Computed values

Compound, Symmetry, System, Theory, Remark, Result
RhSb2O6, P42/mnm, -, r2SCAN, -, theoretical band-gap energy (incl. SOC) 0.00 eV
BiB2O4F, No. 145, substitutional Sn on the Bi site (Sn_Bi), r²SCAN with HSE06 band edges, -, charge-state transition level (−/+) referenced to the VBM 2.81 eV; charge-state transition level (−/+) under the CBM 3.14 eV
SrHf3N4, No. 166, "(01-18) slab, slab: large", RPBE, -, DFT-RPBE adsorption energy E_ads of S -1.78 eV
AlPSe, No. 12, -, r²SCAN+rVV10, -, one-dimensional rms displacement of Al atoms at 298 K 0.123 angstrom; one-dimensional rms displacement of P atoms at 298 K 0.132 angstrom; one-dimensional rms displacement of Se atoms at 298 K 0.123 angstrom
Ta2NiGe, No. 11, -, r2SCAN, -, g(E_F) 0.69 per eV per atom
cubic NbRh3(110)/monoclinic TiS3(10-1), -, -, r²SCAN+rVV10, -, d_min (film–substrate) 2.34 angstrom; interface dipole (ID) -0.78 eV
RhGeS3, No. 12, -, r²SCAN + SOC, -, spin splitting ΔE_VB 0.00 meV; valence-band spin-splitting constant 0.00 eV Å; spin splitting of the conduction band 0.00 meV; linear spin-splitting coefficient of the conduction band 0.00 eV Å
Dy2Rh3Ge5, No. 72, -, r2SCAN, -, dysprosium 5d occupation number per atom 2.2; occupied Dy 5d band centre relative to E_F -2.85 eV; rhodium 4d occupation number per atom 8.4; occupied Rh 4d band centre relative to E_F -3.12 eV; germanium 4s occupation number per atom 1.3; occupied Ge 4s band centre relative to E_F -9.23 eV
B2AsP, I-42d, (102) surface, r2SCAN, -, surface energy 1.83 J/m²
Fe2HfSb, No. 194, -, r2SCAN, -, antimony 5p occupation number per atom 3.7; occupied Sb 5p band centre relative to E_F -4.28 eV
ZnN6, C2, +2.4% biaxial strain in the (010) plane, HSE06, -, theoretical minimum direct band gap 5.090 eV; harmonic average of the effective mass of holes over crystal directions 1.945 m₀; strain-induced change in total energy 0.901 meV atom⁻¹; mean in-plane stress σ_∥ (positive = tensile) 0.643 GPa
In2Al3As2Sb3, No. 160, -, HSE06, doubtful: the gap is so narrow that the bands may be inverted, harmonic average of the effective mass of holes over crystal directions 0.148 m₀
ordered Si0.5Ge0.375Sn0.125, No. 6, -, PBEsol, -, lowest zone-center optical phonon frequency (negative if imaginary) 45.53 cm^-1
ordered ZnGa1.5Al0.5, No. 65, -, r2SCAN, -, magnitude of e²qQ/h at the Al site 7.56 MHz; highest-frequency Al NQR line 2.27 MHz
MnFe2AuN, No. 123, "(101) slab, MnFe termination above FeAuN", r2SCAN, -, WF 3.83 eV
cubic lutetium oxide, -, O vacancy (V_O), DD-RSH-CAM, -, "spectral width of the emission at T = 300 K (h⁺ capture, initial q = +1) 0.65 eV"
alpha-bismuth tetratitanate, -, "substitutional Pb on the Bi site (Pb_Bi), at the defect's most favorable μ limit", r²SCAN with HSE06 band edges, -, defect formation energy at the valence band maximum (q = +1) 0.32 eV; defect formation energy at the valence band maximum (q = 0) 1.30 eV; defect formation energy at the valence band maximum (q = -1) 2.08 eV
Na2Cr3Te2Se4, No. 12, -, r2SCAN, -, average Bader volume of Na 10.0 Å³; average Bader volume of Cr 11.1 Å³; average Bader volume of Te 40.4 Å³; average Bader volume of Se 31.5 Å³
CoSi2 on top of In2AsP(001), -, -, r²SCAN with HSE06 band edges, this method failed a lab check: a barrier's change between two contacts on one III–V crystal; this method failed a lab check: a barrier's change between two nitrides or other such compounds on Si or Ge, electron barrier height 0.06 eV; hole barrier height 0.69 eV
ZrSi (zirconium monosilicide), No. 62, -, r2SCAN, -, reflectivity (450 nm) 45 %; reflectivity (550 nm) 48 %; reflectivity (633 nm) 52 %; reflectivity (650 nm) 52 %
cubic ZnGa2O4(100)/tetragonal BaTe3(001), -, -, r²SCAN+rVV10, -, d_min (film–substrate) 2.19 angstrom
Sr2Pt3Zn4Al, No. 115, -, r2SCAN, -, average Bader volume of Sr 17.9 Å³; average Bader volume of Pt 27.3 Å³; average Bader volume of Zn 16.0 Å³; average Bader volume of Al 13.8 Å³
Ba0.631Ca0.369O, "Fm-3m, no. 225", chemically disordered alloy, r2SCAN, -, average nearest-neighbor distance d(Ba–O) 2.73 angstrom; average nearest-neighbor distance d(Ca–O) 2.54 angstrom
HgGaBr4, No. 2, under 6 GPa, HSE06+D3(BJ), -, lowest zone-center optical phonon frequency (negative if imaginary) 24.49 cm^-1